DFT results

Formula, Symmetry, Case, Theory, Remark, Result
glassy Co0.74Ti0.05Si0.07B0.14, -, -, r2SCAN, a learned potential made the glass, "vibrational specific heat (harmonic, T = 100 K) 0.231 J g⁻¹ K⁻¹; vibrational specific heat (harmonic, T = 150 K) 0.327 J g⁻¹ K⁻¹; vibrational specific heat (harmonic, T = 200 K) 0.383 J g⁻¹ K⁻¹; vibrational specific heat (harmonic, T = 250 K) 0.417 J g⁻¹ K⁻¹; vibrational specific heat (harmonic, T = 300 K) 0.439 J g⁻¹ K⁻¹; vibrational specific heat (harmonic, T = 400 K) 0.465 J g⁻¹ K⁻¹"
MoBaTl2Cl8, "P2/m, monoclinic", -, r²SCAN+U+rVV10, -, nearest-neighbour Mo–Cl distance 2.34 Å; nearest-neighbour Tl–Cl distance 3.01 Å; nearest-neighbour Ba–Cl distance 3.09 Å
RuTaBaAs2, "I-4m2, tetragonal", -, r2SCAN, -, shear modulus μ 25.4 GPa; Young's modulus E 69.4 GPa; Poisson ratio (ν) 0.37; crystal density 8.44 g cm⁻³; bulk modulus of elasticity 86.3 GPa; AU 0.34
Ta3Sr4O10, "I4/mmm, tetragonal", -, r²SCAN+rVV10, -, magnetic moment 0.00 μB/atom
TiS3(001) (P2_1/m) covered by BaNiF6(11-20) (R-3m), -, -, r²SCAN+rVV10 with HSE06 band edges, -, valence band offset Ev(film) − Ev(substrate) -3.39 eV; conduction band offset Ec(film) − Ec(substrate) -0.493 eV
InCuAg, "P-6m2, hexagonal", -, LDA, -, density of electronic states g(E) within roughly 0.4 eV on either side of the Fermi level 0.250 states/eV per atom
Ag3Ba2Te4, "Cmce, orthorhombic", -, HSE06, -, theoretical energy gap 0.00 eV
Li2PaPuCl8, P-1, -, r²SCAN+U, -, μ0M 0.23 T; spin polarization P at the Fermi energy 100 %
Au4Sc, "I4/m, tetragonal", -, PBEsol, -, lowest Γ-point phonon frequency excluding acoustic modes (imaginary reported as negative) 78.06 cm-1
Al3Mg9Sr, "C2/m, monoclinic", -, r2SCAN, -, shear modulus μ 29.1 GPa; Young's modulus E 71.4 GPa; Poisson ratio (ν) 0.23; crystal density 2.19 g cm⁻³; bulk modulus of elasticity 43.9 GPa; AU 0.12
WV, "P2_1/m, monoclinic", -, r2SCAN, -, average QTAIM atomic volume of V 11.0 Å3; average QTAIM atomic volume of W 18.1 Å3
Ni6CaAs4, "P-6m2, hexagonal", -, r2SCAN, -, electric field gradient Vzz at Ca -1.67 ×10²¹ V/m²; Ca quadrupolar asymmetry parameter ηQ 0.00; magnitude of the Ca quadrupole coupling constant 1.65 MHz; highest-frequency Ca NQR line 0.353 MHz
RaF2, "Fm-3m, cubic", -, "HSE06, on the structure from r²SCAN+rVV10", -, high-frequency dielectric constant (HSE06) 2.25
MgScPtRh, F-43m, -, PBEsol, -, ρ(300 K) 8.2 μΩ·cm
MoInO4, "C2/c, monoclinic", -, r²SCAN+U, -, E_above_hull 42 meV/atom; crystal density 6.61 g cm⁻³
R-3m RbHoS2(0001) on I4/mmm SnF4(001), -, -, r²SCAN+rVV10 with HSE06 band edges, 4f levels left out, valence band offset Ev(film) − Ev(substrate) 5.13 eV; conduction band offset Ec(film) − Ec(substrate) 2.74 eV
TbSF, "P4/nmm, tetragonal", S self-interstitial (S_i), r²SCAN with HSE06 band edges, 4f levels left out, double donor level (+2/+1) above Ev 0.46 eV; double donor level (+2/+1) below Ec 1.72 eV; donor level (+1/0) above Ev 0.73 eV; donor level (+1/0) below Ec 1.44 eV
Ba4P2S, "Fd-3m, cubic", -, r²SCAN+rVV10, -, root-mean-square displacement of Ba along one axis at 298 K 0.146 Å; root-mean-square displacement of P along one axis at 298 K 0.155 Å; root-mean-square displacement of S along one axis at 298 K 0.156 Å
RhZr4N2, "Cmcm, orthorhombic", -, r2SCAN, -, theoretical energy gap 0.00 eV
In2Ag2TeS3, "C2, monoclinic", at 300 K, r²SCAN+rVV10, -, heat-carrier mean free path (median) 5.2 nm; median velocity of the phonons responsible for heat conduction 1.4 km/s; median lifetime of the phonons responsible for heat conduction 4.8 ps
MoLiO2, "R-3m, rhombohedral", -, r²SCAN+U, -, avg. on-site spring constant k of Li 39 N/m; avg. on-site spring constant k of Mo 362 N/m; avg. on-site spring constant k of O 188 N/m
Ho3LaS6, "P2_1/m, monoclinic", -, r2SCAN, -, crystal density 5.78 g cm⁻³; signed distance to the hull of all other phases (positive above) -13 meV/atom
Ca2P2Se6, "R-3, rhombohedral", at 600 K, r²SCAN+rVV10, -, phonon frequency below which 50% of the heat is carried for a grain size of 100 nm 43 cm-1; phonon frequency below which 90% of the heat is carried for a grain size of 100 nm 107 cm-1
In3Al3P4As2, P3m1, +2% biaxial strain in the (0001) plane, PBEsol+D3, -, theoretical lowest direct bandgap 0.819 eV
Ba3AlO4F, Pnma, "(010) surface, ending in Ba over O", r2SCAN, -, tensile surface stress τ averaged over in-plane directions 1.4 N/m
Zr2ScAs, "Cmcm, orthorhombic", -, PBEsol, -, θD from elastic constants 345.2 K
Ir3CoZr2Si4, "P-4m2, tetragonal", -, r2SCAN, -, magnitude of the Co quadrupole coupling constant 31.7 MHz; highest-frequency Co NQR line 6.80 MHz
LaP5O14, "P1, triclinic", -, r2SCAN, -, electron DOS effective mass 45 m0; CB effective density of states at room temperature 7.6e+21 cm⁻³; energy offset of the second conduction band from the first 0.00 eV; effective mass (holes) 33 m0; valence-band density-of-states effective mass 15 m0; Nv at room temperature 1.5e+21 cm⁻³
Sc2MgI6, "C2/m, monoclinic", -, r²SCAN+rVV10, -, magnetic moment 0.00 μB/atom
Ir5Nb4Zr, "P4/mmm, tetragonal", -, r2SCAN, -, avg. Im ε_inter for λ from 800 to 2500 nm 18
Sr2Au6InAl, C2/m, -, r2SCAN, -, interband part of Im ε(ω) at a photon energy of 3 eV 5.1; interband part of Im ε(ω) at a photon energy of 5 eV 4.4
C12H19NO2, "Cc, monoclinic", -, r²SCAN+rVV10, -, E_above_hull 91 meV/atom; E_coh per atom 4.59 eV/atom; crystal density 1.41 g cm⁻³